Calculated properties

Q: What does r2SCAN give for ordered Hf₀.₇₅Ti₀.₂₅N [R3̄m, rhombohedral]?
A: The energy above hull is 43 meV/atom, the cohesive energy is 7.25 eV/atom, the states at Fermi level is 0.32 per eV per atom, the unenhanced Sommerfeld coefficient is 1.50 mJ/(mol K²), the density is 11.95 g/cm³ and the formation energy with spin-orbit coupling is -1.877 eV/atom.

Q: What does r2SCAN give for Al₃In₄AgSr₂ [P4̄m2, tetragonal]?
A: The energy above hull is 53 meV/atom, the cohesive energy is 3.01 eV/atom, the states at Fermi level is 0.28 per eV per atom, the unenhanced Sommerfeld coefficient is 6.6 mJ/(mol K²) and the density is 5.43 g/cm³.

Q: What does r2SCAN give for Sn₃Ga₂Sr₂ [C2/m, monoclinic]?
A: The energy above hull is 56 meV/atom, the cohesive energy is 3.23 eV/atom, the states at Fermi level is 0.31 per eV per atom, the unenhanced Sommerfeld coefficient is 5.11 mJ/(mol K²), the density is 5.84 g/cm³ and the formation energy with spin-orbit coupling is -0.504 eV/atom.

Q: What does r2SCAN give for purple gold (Al₂Au)?
A: The specific heat at 300 K is 0.279 J/(g K) and the electrons part of heat capacity is 0.6 J/(mol K).

Task: estimate the r2SCAN result for Ir₂Ca₃Ge₄ [C2/m, monoclinic].
Answer: energy above hull 30 meV/atom, cohesive energy 4.72 eV/atom, states at Fermi level 0.44 per eV per atom, unenhanced Sommerfeld coefficient 9.36 mJ/(mol K²), density 7.10 g/cm³ and formation energy with spin-orbit coupling -0.707 eV/atom

Task: estimate the PBEsol+DMFT result for Ba4CuAgAu2O8 [I4/mmm] (at 10 GPa).
Answer: electronic heat capacity coefficient γ 19.38 mJ/(mol K²)

Task: estimate the r2SCAN result for γ-AlTi [P4/mmm, tetragonal].
Answer: isochoric heat capacity (50 K) 4.6 J/(mol K), isochoric heat capacity (100 K) 20.4 J/(mol K), isochoric heat capacity (200 K) 38.4 J/(mol K), isochoric heat capacity (298 K) 44.2 J/(mol K), isochoric heat capacity (600 K) 48.4 J/(mol K) and isochoric heat capacity (1000 K) 49.4 J/(mol K)

Task: estimate the r2SCAN result for GaAu₂Ba₂ [C2/m, monoclinic].
Answer: energy above hull 69 meV/atom, cohesive energy 3.44 eV/atom, states at Fermi level 0.61 per eV per atom, unenhanced Sommerfeld coefficient 7.20 mJ/(mol K²), density 7.92 g/cm³ and formation energy with spin-orbit coupling -0.695 eV/atom

Task: estimate the r2SCAN result for AlRu₄Nb₃ [P4/mmm, tetragonal].
Answer: energy above hull 87 meV/atom, cohesive energy 6.45 eV/atom, states at Fermi level 0.51 per eV per atom, unenhanced Sommerfeld coefficient 9.60 mJ/(mol K²) and density 9.67 g/cm³

Q: What does r2SCAN give for Co₇Ti₄Ge₆ [Im3̄m, cubic]?
A: The energy above hull is 30 meV/atom, the cohesive energy is 4.84 eV/atom, the states at Fermi level is 0.49 per eV per atom, the unenhanced Sommerfeld coefficient is 19.7 mJ/(mol K²) and the density is 7.83 g/cm³.

Q: What does r2SCAN give for Rb₃Fr₂F₆ [C2/m, monoclinic]?
A: The energy above hull is 72 meV/atom, the states at Fermi level is 0.76 per eV per atom, the unenhanced Sommerfeld coefficient is 19.7 mJ/(mol K²), the density is 4.55 g/cm³ and the formation energy with spin-orbit coupling is -2.552 eV/atom.

Task: estimate the r2SCAN result for SnNi₅Ce [P6₃/mmc, hexagonal].
Answer: energy above hull 0.0 meV/atom, cohesive energy 4.70 eV/atom, states at Fermi level 0.73 per eV per atom, unenhanced Sommerfeld coefficient 11.97 mJ/(mol K²), density 9.23 g/cm³ and formation energy with spin-orbit coupling -0.341 eV/atom
As measured, it has a density of 8.78 g/cm³ (directly measured density).

Q: What does PBEsol give for rhombohedral TiBaO₃ [R3m, rhombohedral]?
A: The entropy at 298.15 K is 107.45 J/(mol K).
In experiments on TiBaO3 (P4mm), the standard entropy is 25.8 cal/(mol K) (298 K).

Q: What does PBEsol+DMFT give for Sn₂V₆O [P3̄m1, trigonal]?
A: The electronic heat capacity coefficient γ is 17.370 mJ/(mol K²).

Task: estimate the PBEsol+DMFT result for Cu₆Se₃SCl₄ [R3, rhombohedral].
Answer: electronic heat capacity coefficient γ 23.88 mJ/(mol K²)

Q: What does r2SCAN give for In₁₂Pd₇Sr₂ [P6̄, hexagonal]?
A: The energy above hull is 32 meV/atom, the cohesive energy is 3.48 eV/atom, the states at Fermi level is 0.35 per eV per atom, the unenhanced Sommerfeld coefficient is 17.2 mJ/(mol K²) and the density is 8.41 g/cm³.